DFT results

r2SCAN meta-GGA predicts that the 99Ru Mössbauer spectrum of Sc4RuGa (space group P4/mmm) has an isomer shift at Ru nuclei with respect to a metallic Ru absorber of -0.07 mm/s, a Mössbauer quadrupole coupling of ruthenium of 0.22 mm/s, an electric field gradient V$_{zz}$ at Ru of 2.78 ×10²¹ V/m² and an asymmetry parameter of the electric field gradient at Ru of 0.00.
r2SCAN meta-GGA gives the 99Ru Mössbauer effect in MgCoRuP$_2$ (space group I$\bar{4}$m2) an isomer shift at Ru nuclei with respect to a metallic Ru absorber of -0.31 mm/s, a Mössbauer quadrupole coupling of ruthenium of -0.15 mm/s, an electric field gradient V$_{zz}$ at Ru of -1.88 ×10²¹ V/m² and an asymmetry parameter of the electric field gradient at Ru of 0.00.
r2SCAN meta-GGA gives the 99Ru Mössbauer spectrum of Mn2CoRu (space group Imm2) an isomer shift at Ru nuclei with respect to a metallic Ru absorber of -0.05 mm/s, a Mössbauer quadrupole coupling of ruthenium of -0.18 mm/s, an electric field gradient V$_{zz}$ at Ru of -2.30 ×10²¹ V/m² and an asymmetry parameter of the electric field gradient at Ru of 0.58.
r2SCAN meta-GGA gives the 99Ru Mössbauer spectrum of ScRu2Si2 (space group I4/mmm) an isomer shift at Ru nuclei with respect to a metallic Ru absorber of -0.27 mm/s, a Mössbauer quadrupole coupling of ruthenium of 0.58 mm/s, an electric field gradient V$_{zz}$ at Ru of 7.51 ×10²¹ V/m² and an asymmetry parameter of the electric field gradient at Ru of 0.00.